DFT results

Q: What does DFT-r2SCAN give for Sr6PtAu3 in P21/c?
A: The mean Bader basin volume (Sr) is 24.3 Å³, the mean Bader basin volume (Pt) is 47.8 Å³ and the mean Bader basin volume (Au) is 51.9 Å³.

Task: estimate the DFT-r2SCAN result for Ce2EuS2F4 in #139.
Answer: mean Bader basin volume (Ce) 18.5 Å³, mean Bader basin volume (Eu) 16.8 Å³, mean Bader basin volume (S) 25.8 Å³ and mean Bader basin volume (F) 13.4 Å³

Q: What does DFT-r2SCAN give for Cr6AlGe in #200?
A: The mean Bader basin volume (Cr) is 12.8 Å³, the mean Bader basin volume (Al) is 10.7 Å³ and the mean Bader basin volume (Ge) is 17.1 Å³.

Task: estimate the DFT-r2SCAN result for Ba2MgGa2 in #12.
Answer: mean Bader basin volume (Ba) 32.3 Å³, mean Bader basin volume (Mg) 12.6 Å³ and mean Bader basin volume (Ga) 40.7 Å³

Q: What does DFT-r2SCAN give for SrZnOSe in #62?
A: The mean Bader basin volume (Sr) is 18.7 Å³, the mean Bader basin volume (Zn) is 13.2 Å³, the mean Bader basin volume (O) is 16.3 Å³ and the mean Bader basin volume (Se) is 35.9 Å³.

Q: What does DFT-r2SCAN give for LiBC4O8 in #62?
A: The mean Bader basin volume (Li) is 3.5 Å³, the mean Bader basin volume (B) is 1.2 Å³, the mean Bader basin volume (C) is 4.5 Å³ and the mean Bader basin volume (O) is 16.5 Å³.

Task: estimate the r2SCAN+rVV10 result for Cs9InO4 in I4/mcm.
Answer: mean Bader basin volume (Cs) 77.0 Å³, mean Bader basin volume (In) 15.3 Å³ and mean Bader basin volume (O) 19.2 Å³

Q: What does r2SCAN+rVV10 give for CsK2HgCl5 in Immm?
A: The mean Bader basin volume (Cs) is 39.8 Å³, the mean Bader basin volume (K) is 21.5 Å³, the mean Bader basin volume (Hg) is 18.8 Å³ and the mean Bader basin volume (Cl) is 33.8 Å³.

Task: estimate the r2SCAN+U result for α-VO(TeO3).
Answer: mean Bader basin volume (V) 7.1 Å³, mean Bader basin volume (Te) 16.1 Å³ and mean Bader basin volume (O) 13.5 Å³

Task: estimate the DFT-r2SCAN result for BaAu2Ga in #59.
Answer: mean Bader basin volume (Ba) 28.1 Å³, mean Bader basin volume (Au) 27.3 Å³ and mean Bader basin volume (Ga) 20.1 Å³

Task: estimate the DFT-r2SCAN result for EuPdAl4Si2 in #123.
Answer: mean Bader basin volume (Eu) 19.4 Å³, mean Bader basin volume (Pd) 35.4 Å³, mean Bader basin volume (Al) 8.6 Å³ and mean Bader basin volume (Si) 28.0 Å³

Q: What does r2SCAN+rVV10 give for Cs3AuBr in #40?
A: The mean Bader basin volume (Cs) is 60.0 Å³, the mean Bader basin volume (Au) is 52.8 Å³ and the mean Bader basin volume (Br) is 48.2 Å³.